r²SCAN predicts that Cs2SiF6 (Fm-3m) has a volume of the unit cell (Z = 4) of 696.8 Å³.
r²SCAN+rVV10 predicts that Ca9Sn3Si4O16I8 (P1) has a unit cell volume (40 atoms) of 848.0 Å³.
r²SCAN predicts that Zr6MnFe2Rh3 (Cmmm) has a unit-cell volume of 405.9 Å³, a number of formula units Z of 2 and a volume per atom of 16.91 Å³.
GGA-PBEsol predicts that Ni3Co4Ru (P4/mmm) has a unit-cell volume (Z = 1) of 85.69 Å³.
GGA-PBEsol gives MgLuNO (P4/mmm) a volume of the unit cell (Z = 1) of 47.01 Å³ and a volume per atom of 11.75 Å³.
r²SCAN predicts that Ti3Ba4O10 (Fmm2) has a cell volume of 952.7 Å³, a number of formula units Z of 4 and a volume per atom of 14.01 Å³.
GGA-PBEsol predicts that InSiO3 (P-31m) has a unit cell volume of 135.8 Å³ and a number of formula units Z of 2.
DFT-LDA predicts that Zn2HgSTe2 (Imm2) has a volume of the unit cell of 310.0 Å³ and a number of atoms in the cell of 12.
r²SCAN predicts that Li3Hf2Cu3 (P4/mmm) has a unit cell volume (Z = 1) of 133.8 Å³.
GGA-PBEsol predicts that Cu2PtLiTi8 (C2/m) (remark: doubtful: it relaxed to a cell whose proportions differ from the given one's by over 8%) has a unit cell volume (Z = 2) of 364.3 Å³.
PBEsol+D3(BJ) predicts that CaZn2SSe2 (I-4m2) has a unit cell volume of 286.4 Å³ and a number of formula units Z of 2.
r²SCAN gives Gd2YZn6Al6 (Fmmm) a volume of the unit cell of 1097 Å³, a number of atoms in the cell of 60 and a volume per atom of 18.29 Å³.
r²SCAN gives Cd3MgSTe3 (R3m) a conventional cell volume (hexagonal axes) of 774.0 Å³, a number of formula units Z of 3 and a volume per atom of 32.25 Å³.
r²SCAN gives CuAu5 (P-62m) a unit cell volume (Z = 1) of 100.4 Å³ and a volume per atom of 16.73 Å³.
r²SCAN+rVV10 gives Pt2GeSiSe2 (R3) a cell volume V (hexagonal axes) of 1293 Å³ and a number of formula units Z of 12.
r²SCAN predicts that SnNiNb2 (P4/mmm) has a cell volume V of 66.76 Å³ and a number of formula units Z of 1.
PET-OMat-S (machine-learned potential) predicts that AlInNbHf (P4mm) has a cell volume V (Z = 1) of 77.00 Å³.
r²SCAN gives Zr2Mo2SiGe (P21/m) a volume of the conventional unit cell of 205.9 Å³ and a number of formula units Z of 2.
r²SCAN predicts that Tc2Y (Fd-3m) has a volume of the conventional unit cell of 440.9 Å³ and a number of formula units Z of 8.
DFT-LDA gives Al4C2Sn (R3m) a unit cell volume (hexagonal axes) of 315.4 Å³ and a number of formula units Z of 3.
MACE-MPA-0 (machine-learned potential) predicts that HfTi2CN2 (C2) has a unit cell volume (12 atoms) of 126.4 Å³.
r²SCAN gives AuNb2Ta (P4mm) a cell volume (Z = 1) of 71.12 Å³.
HSEsol+SOC gives Pt2NiPdSi2 (P-4m2) a unit cell volume (Z = 1) of 78.94 Å³.
r²SCAN gives AgGeTaO5 (C2/c) a unit cell volume (Z = 4) of 420.8 Å³.
PET-OMAD-S (machine-learned potential) predicts that Sc5GeS5 (C2/m) has a unit cell volume of 421.7 Å³ and a number of formula units Z of 2.
PET-OMat-S (machine-learned potential) gives VTaBe2C2 (P-6m2) a unit-cell volume (Z = 1) of 52.36 Å³.
r²SCAN gives NbScSr2O6 (C2/m) a conventional cell volume (20 atoms) of 262.2 Å³ and a volume per atom of 13.11 Å³.
r²SCANh gives Nb7O8 (Cmmm) a cell volume V (Z = 2) of 370.5 Å³ and a volume per atom of 12.35 Å³.
GGA-PBE predicts that Zn3K2P2Br2 (Ima2) has a cell volume V (Z = 4) of 1018 Å³ and a volume per atom of 28.27 Å³.
r²SCAN predicts that SnIn2Te (I-42d) has a unit cell volume (16 atoms) of 584.8 Å³ and a volume per atom of 36.55 Å³.
r²SCAN+rVV10 predicts that RbGeCl3 (P21/m) has a unit-cell volume of 295.7 Å³ and a number of formula units Z of 2.
PBE0 predicts that spinel CdYb2S4 has a conventional cell volume of 1375 Å³ and a number of formula units Z of 8.